Simulation summary

With r2SCAN+rVV10, we obtain for the lanthanum niobate (221̄) (C2/c)/yttrium oxyfluoride (011̄2) (R3̄m) interface, lattice match 2 an ideal work of separation of 1.94 J m⁻², a minimum atom–atom distance between film and substrate of 2.27 Å and an interface dipole potential step ΔV of 0.439 eV.
Calculations on the selenium(101̄0) (P3₁21)/barium stannate (100) (Pm3̄m) interface with r2SCAN+rVV10 yield an ideal work of separation of 0.488 J m⁻², a minimum atom–atom distance between film and substrate of 2.82 Å and an interface dipole potential step ΔV of -0.403 eV.
Calculations on the lithium(110) (Im3̄m)/silicon nitride (101̄0) (P31c) interface with r2SCAN+rVV10 (remark: this method failed a lab check: work of separation) yield an ideal work of separation of 2.99 J m⁻².
With r2SCAN+rVV10, we obtain for the RbTmO₂(101̄4) (R3̄m)/gadolinium oxide (110) (Ia3̄) interface an ideal work of separation of 1.37 J m⁻², a minimum atom–atom distance between film and substrate of 2.19 Å and an interface dipole potential step ΔV of -0.73 eV.
With r2SCAN+rVV10, we obtain for Fm-3m TiN(100) on F-43m NbRuSb(110) (remark: this method failed a lab check: work of separation) an ideal work of separation of 1.77 J m⁻².
With r2SCAN+rVV10, we obtain for Pm-3m ZrRu(100) on Fm-3m TiN(100) an ideal work of separation of 2.94 J m⁻², a minimum atom–atom distance between film and substrate of 2.14 Å and a Φ(ZrRu) − Φ(TiN) of 1.31 eV.
With r2SCAN+rVV10, we obtain for Pm-3n V3Si(110) on P63/mmc Ru(0001) an ideal work of separation of 5.47 J m⁻², a minimum atom–atom distance between film and substrate of 2.23 Å and a Φ(V₃Si) − Φ(Ru) of -1.29 eV.
Calculations on the gallium arsenide (110) (F4̄3m)/BaPdS₂(010) (Cmcm) interface with r2SCAN+rVV10 yield an ideal work of separation of 0.538 J m⁻², a minimum atom–atom distance between film and substrate of 2.47 Å and an interface dipole potential step ΔV of 2.03 eV.
With r2SCAN+rVV10, we obtain for the silicon(100) (Fd3̄m)/Sr₂Sn(001) (Pnma) interface an ideal work of separation of 1.59 J m⁻², a minimum atom–atom distance between film and substrate of 2.66 Å and an interface dipole potential step ΔV of 2.24 eV.
With r2SCAN+rVV10, we obtain for the hafnium(0001)/yttrium fluoride (010) interface (remark: this method failed a lab check: a work of adhesion's change between two substrates) an ideal work of separation of 0.91 J m⁻², an adhesion energy W_ad (capped at twice the metal's surface energy) of 0.91 J m⁻² and a contact angle (CA) of 125 °.
Calculations on the beryllium oxide (112̄0) (P6₃mc)/rubidium chloride (110) (Fm3̄m) interface with r2SCAN+rVV10 yield an ideal work of separation of 0.40 J m⁻², a minimum atom–atom distance between film and substrate of 2.27 Å and an interface dipole potential step ΔV of 1.20 eV.
Calculations on the YIr₂(111) (Fd3̄m)/ditungsten carbide (010) (Pbcn) interface with r2SCAN+rVV10 yield an ideal work of separation of 4.42 J m⁻² and a minimum atom–atom distance between film and substrate of 2.13 Å.
With r2SCAN+rVV10, we obtain for Pm-3m LaMg(100) on Ibam SiS2(010) (remark: this method failed a lab check: work of separation) an ideal work of separation of 3.46 J m⁻².
Calculations on the ZrRu(111) (Pm3̄m)/molybdenum ditelluride (0001) (P6₃/mmc) interface with r2SCAN+rVV10 (remark: this method failed a lab check: work of separation) yield an ideal work of separation of 1.70 J m⁻².
With r2SCAN+rVV10, we obtain for Fm-3m CdO(100) on R-3c Al2O3(0001) an ideal work of separation of 1.81 J m⁻², a minimum atom–atom distance between film and substrate of 1.77 Å and an interface dipole potential step ΔV of -0.216 eV.
With r2SCAN+rVV10, we obtain for the iron palladium (100) (P4/mmm)/molybdenum monocarbide (101̄0) (P6̄m2) interface an ideal work of separation of 3.94 J m⁻², a minimum atom–atom distance between film and substrate of 1.86 Å and a Φ(FePd) − Φ(MoC) of -1.23 eV.
With r2SCAN+rVV10, we obtain for the RbTmO₂(101̄4) (R3̄m)/copper gallium sulfide (110) (I4̄2d) interface an ideal work of separation of 0.744 J m⁻², a minimum atom–atom distance between film and substrate of 1.83 Å and an interface dipole potential step ΔV of -2.21 eV.
With r2SCAN+rVV10, we obtain for I4mm BaSrTi2O6(100) [perovskite (110)] on I-42d CuGaSe2(110) an ideal work of separation of 0.571 J m⁻², a minimum atom–atom distance between film and substrate of 1.88 Å and an interface dipole potential step ΔV of -1.33 eV.
Calculations on F-43m BeS(110) on Pnma Sr2Si(100) with r2SCAN+rVV10 yield an ideal work of separation of 0.611 J m⁻², a minimum atom–atom distance between film and substrate of 2.23 Å and an interface dipole potential step ΔV of 1.44 eV.
With r2SCAN+rVV10, we obtain for I41/amd TiO2(112) on R-3m SrCN2(01-12) an ideal work of separation of 0.730 J m⁻², a minimum atom–atom distance between film and substrate of 2.03 Å and an interface dipole potential step ΔV of 2.35 eV.
Calculations on the SrHg(110) (Pm3̄m)/SiGe(110) (F4̄3m) interface with r2SCAN+rVV10 (remark: this method failed a lab check: work of separation) yield an ideal work of separation of 2.03 J m⁻².
Calculations on the lanthanum(0001) (P6₃/mmc)/silver gallium telluride (101) (I4̄2d) interface with r2SCAN+rVV10 (remark: this method failed a lab check: work of separation) yield an ideal work of separation of 2.54 J m⁻².
Calculations on P42/mnm MgF2(101) on Fm-3m NaF(100), fit 2 with r2SCAN+rVV10 yield an ideal work of separation of 0.364 J m⁻², a minimum atom–atom distance between film and substrate of 2.03 Å and an interface dipole potential step ΔV of 1.91 eV.
Calculations on the RbHgF₃(100) (Pm3̄m)/molybdenum ditelluride (0001) (P6₃/mmc) interface, lattice match 2 with r2SCAN+rVV10 yield an ideal work of separation of 0.532 J m⁻², a minimum atom–atom distance between film and substrate of 2.88 Å and an interface dipole potential step ΔV of 0.925 eV.